{"compound": "Te5Se", "space_group": "C2", "method": "r2SCAN+rVV10", "unit cell volume (Z = 2) [Å³]": 395.8}
{"compound": "HfZr3O8", "space_group": "C222", "method": "PET-MAD-S 1.6 (machine-learned potential)", "unit-cell volume (24 atoms) [Å³]": 343.2}
{"compound": "Pb2AlBiO6 (lead aluminum bismuth oxide)", "space_group": "Fm-3m", "method": "SG4", "unit cell volume (Z = 4) [Å³]": 508.6}
{"compound": "Nb3TaBC3", "space_group": "Cm", "method": "GGA-PBEsol", "conventional cell volume [Å³]": 172.7, "number of atoms in the cell": 16}
{"compound": "Mg2CdCaS4 (magnesium cadmium calcium sulfide)", "space_group": "Cm", "method": "PET-MAD-S 1.6 (machine-learned potential)", "unit cell volume [Å³]": 405.3, "number of atoms in the cell": 16}
{"compound": "InGa2AlAsSb3", "space_group": "Cm", "method": "PET-OMAD-S+D3(BJ) (machine-learned potential)", "cell volume V [Å³]": 440.6, "number of atoms in the cell": 16}
{"compound": "intermetallic CaMg2Ag", "space_group": "Pnma", "method": "r2SCAN meta-GGA", "cell volume (Z = 4) [Å³]": 392.8, "volume per atom [Å³]": 24.55}
{"compound": "intermetallic TaV2Sn", "space_group": "P4/mmm", "method": "r2SCAN meta-GGA", "cell volume V [Å³]": 65.72, "number of formula units Z": 1}
{"compound": "Au", "space_group": "Fm-3m", "method": "GGA-PBE", "unit cell volume (4 atoms) [Å³]": 71.70}
{"compound": "Au4PCl", "space_group": "C2/m", "method": "r2SCAN+rVV10", "cell volume [Å³]": 3175, "number of formula units Z": 24, "volume per atom [Å³]": 22.05}
{"compound": "ZrZnAg", "space_group": "I4mm", "method": "r2SCAN meta-GGA", "conventional cell volume (6 atoms) [Å³]": 107.3}
{"compound": "NbAuAl", "space_group": "P63/mmc", "method": "MS1", "volume of the unit cell (6 atoms) [Å³]": 98.90}
{"compound": "Yb4P2O", "space_group": "I4/mmm", "method": "MACE-MPA-0 (machine-learned potential)", "conventional cell volume (Z = 2) [Å³]": 294.6}
{"compound": "IrNi3Si4 (iridium nickel silicide)", "space_group": "Pm", "method": "GGA-PBE", "cell volume V [Å³]": 103.4, "number of formula units Z": 1}
{"compound": "ZrSe2 (zirconium selenide)", "space_group": "R-3m", "method": "DFT-LDA", "unit-cell volume (hexagonal axes, Z = 3) [Å³]": 222.5}
{"compound": "V2O5 (vanadium oxide)", "space_group": "I213", "method": "r2SCAN meta-GGA", "conventional cell volume (Z = 4) [Å³]": 812.8}
{"compound": "Li2AlCrS4 (lithium aluminum chromium sulfide)", "space_group": "P-3m1", "method": "GGA-PBE", "unit cell volume (8 atoms) [Å³]": 126.9}
{"compound": "VMn2Ga", "space_group": "I4/mmm", "method": "GGA-PBEsol", "remark": "doubtful", "volume of the conventional unit cell (Z = 2) [Å³]": 94.26, "volume per atom [Å³]": 11.78}
{"compound": "Ca2Si5N8", "space_group": "Cc", "method": "HSE06 hybrid DFT", "volume of the conventional unit cell (60 atoms) [Å³]": 719.4}
{"compound": "Zr2AgNi", "space_group": "P4/mmm", "method": "GGA-PBEsol", "volume of the unit cell [Å³]": 69.50, "number of atoms in the cell": 4}
{"compound": "intermetallic CuPt", "space_group": "P4/mmm", "method": "GGA-PBEsol", "unit cell volume (Z = 1) [Å³]": 26.55}
{"compound": "K3NaHf2Te6 (potassium sodium hafnium telluride)", "space_group": "C2/m", "method": "r2SCAN+rVV10", "volume of the unit cell (24 atoms) [Å³]": 789.1, "volume per atom [Å³]": 32.88}
{"compound": "KSbSe2", "space_group": "P-1", "method": "rVV10", "unit-cell volume [Å³]": 500.5, "number of formula units Z": 4}
{"compound": "MoCaS2Cl", "space_group": "I-4m2", "method": "DFT-LDA", "cell volume [Å³]": 226.6, "number of formula units Z": 2}